First-principles data

Experimentally, CuSbS2 (phase not stated) has a surface electron affinity of 3.43 eV (measured ionisation energy minus 300 K indirect gap, XPS and optical absorption).
Q: What does SOGGA give for the (110) surface of CuSbS2 in C2/c (14.7 Å film)?
A: The surface EA is 4.4 eV.

Q: What does r²SCAN give for a (101)-oriented LaZn<sub>2</sub>PN<sub>4</sub> surface in I-42m, No. 121 (terminated by a half-occupied layer of La over N, from the bulk band edges)?
A: The surface EA is 0.7 eV.

Q: What does r²SCAN give for a (100)-oriented NaAlSi<sub>2</sub>O<sub>6</sub> jadeite surface (terminated by a half-occupied layer of NaAl over O, from the bulk band edges)?
A: The surface EA is -0.8 eV.

Task: estimate the HSE result for a (001)-oriented Sr<sub>4</sub>Ga(CN<sub>2</sub>)N<sub>3</sub> surface in P2<sub>1</sub>/c, No. 14 (terminated by a half-occupied layer of Sr over a half-occupied layer of Sr, N, 2 N, Sr, SrGaCN, N, N, SrGaCN, Sr, 2 N, N and 2 Sr, from the bulk band edges).
Answer: surface EA 0.0 eV

Task: estimate the r2SCAN+U result for the (001) surface of SrNiRuO6 in C2 (ending in half a plane of Sr over 3 O, from the bulk band edges).
Answer: surface EA 3.2 eV

Q: What does r2SCAN+rVV10 give for a (001)-oriented MnF<sub>5</sub> surface in P2<sub>1</sub>, No. 4 (terminated by a half-occupied layer of F over F, Mn, a half-occupied layer of F and F, from the bulk band edges) (remark: The electron affinity lies outside the usual range, so it may be wrong)?
A: The surface EA is 9.4 eV.

Q: What does r2SCAN+rVV10 give for a (001)-oriented MgMnSe<sub>2</sub> surface in P-4m2, No. 115 (terminated by a half-occupied layer of Mn over Se, from the bulk band edges)?
A: The surface EA is 3.0 eV.

Task: estimate the r²SCAN result for a (112)-oriented ordered In<sub>0.5</sub>Al<sub>0.5</sub>P surface in P-4m2, No. 115 (terminated by P over InAl, from the bulk band edges).
Answer: surface EA 3.7 eV

Task: estimate the r2SCAN+U result for a (041)-oriented Sr<sub>3</sub>Fe<sub>2</sub>O<sub>5</sub> surface in Cmmm, No. 65 (terminated by a half-occupied layer of O over SrO, from the bulk band edges).
Answer: surface EA 2.1 eV

Q: What does HSE give for the (11-20) surface of Cs3Tl2Cl9 in R-3c (ending in 2 Cl over 2 Cs, from the bulk band edges)?
A: The surface EA is 3.9 eV.

Task: estimate the r²SCAN result for a (110)-oriented KCuO<sub>2</sub> surface in Cmcm, No. 63 (terminated by K over 2 O, from the bulk band edges).
Answer: surface EA 2.6 eV

Q: What does r2SCAN+rVV10 give for a (100)-oriented wurtz-stannite AgCd<sub>2</sub>GaSe<sub>4</sub> surface (terminated by Se over 2 Cd, from the bulk band edges)?
A: The surface EA is 4.8 eV.

Q: What does HSE give for a (100)-oriented SiS<sub>2</sub> surface in P2<sub>1</sub>/c, No. 14 (terminated by S over S and Si, from the bulk band edges)?
A: The surface EA is 3.1 eV.

Q: What does HSE give for a (001)-oriented MnP<sub>4</sub> surface in Cc, No. 9 (terminated by P over P and Mn, from the bulk band edges)?
A: The surface EA is 4.1 eV.

Task: estimate the PBEsol+D3 result for S replacing Se (SSe) (3-fold site) in a sheet of ordered BiSbSe<sub>1.5</sub>Te<sub>1.5</sub> (1 out of 6) (remark: doubtful).
Answer: EA 5.1 eV

Q: What does HISS give for a (001)-oriented Zn<sub>2</sub>SiF<sub>8</sub> surface in C2/m, No. 12 (8.5 Å slab)?
A: The surface EA is 2.7 eV.

Task: estimate the r²SCAN result for the (101) surface of Ba8Al10O5(BO3)12 in P-1 (ending in 2 Al (out of Al2O3B3) over 2 O (out of O3B), 2 O, OB (out of O3B), O3B3 (out of Al2O3B3) and O, from the bulk band edges).
Answer: surface EA 2.0 eV

Q: What does HISS+SOC give for a (001)-oriented LiLuS<sub>2</sub> surface in I4<sub>1</sub>/amd, No. 141 (8.1 Å slab)?
A: The surface EA is 2.7 eV.

Task: estimate the HSE result for the (021) surface of KVP2S7 in C2 (ending in S over S and P, from the bulk band edges).
Answer: surface EA 3.9 eV

Q: What does r²SCAN give for a (100)-oriented tetragonal perovskite SrTaO<sub>2</sub>N surface (terminated by O over SrTaN, from the bulk band edges)?
A: The surface EA is 3.6 eV.

Task: estimate the HSE result for a (001)-oriented Ba<sub>3</sub>Sb<sub>4</sub>O surface in P2<sub>1</sub>/c, No. 14 (terminated by Ba over Ba and Sb, from the bulk band edges).
Answer: surface EA 1.9 eV

Q: What does HSE give for a (001)-oriented MnMoTeO<sub>6</sub> surface in P2<sub>1</sub>2<sub>1</sub>2, No. 18 (terminated by 2 O over Mo, from the bulk band edges)?
A: The surface EA is 4.6 eV.

Task: estimate the HSE result for the (33-1) surface of MgBe2Se3 in Cc (ending in Se over MgBe2Se, from the bulk band edges).
Answer: surface EA 3.0 eV

Q: What does LDA give for the (010) surface of HgZnSSe in Pm (10.1 Å film)?
A: The surface EA is 4.8 eV.

Q: What does HSE give for a (100)-oriented zircon-type GdVO<sub>4</sub> surface (7.2 Å slab)?
A: The surface EA is 3.7 eV.

Task: estimate the HSE result for a (221)-oriented CrO surface in Cccm, No. 66 (terminated by a half-occupied layer of Cr over O, from the bulk band edges).
Answer: surface EA 2.4 eV

Q: What does r2SCAN+rVV10 give for a (10-1)-oriented AsS<sub>2</sub> surface in P2<sub>1</sub>, No. 4 (terminated by S over S and As<sub>2</sub>S<sub>2</sub>, from the bulk band edges)?
A: The surface EA is 4.3 eV.

Q: What does HSE give for the (111) surface of cubic K2PtBr6 in Fm-3m (ending in KBr3 over Pt, from the bulk band edges)?
A: The surface EA is 4.9 eV.

Task: estimate the r2SCAN+rVV10 result for a (10-12)-oriented BaPdTe surface in P6<sub>3</sub>/mmc, No. 194 (terminated by PdTe over 2 Ba, from the bulk band edges).
Answer: surface EA 2.7 eV

Task: estimate the r²SCAN result for a (10-12)-oriented BaAg<sub>2</sub>S<sub>2</sub> surface in P-3m1, No. 164 (terminated by S over Ag, from the bulk band edges).
Answer: surface EA 3.3 eV

Q: What does HSE give for a (10-11)-oriented Ca<sub>3</sub>Cu<sub>2</sub>Zn<sub>2</sub>As<sub>4</sub> surface in P-3m1, No. 164 (terminated by Ca (out of CaAs) over Cu, As (out of CaAs) and As, from the bulk band edges)?
A: The surface EA is 1.7 eV.

Task: estimate the r²SCAN result for a (101)-oriented ordered Mg<sub>0.5</sub>Cd<sub>0.5</sub>SiP<sub>2</sub> surface in I-4, No. 82 (terminated by a half-occupied layer of Cd over P, from the bulk band edges).
Answer: surface EA 4.1 eV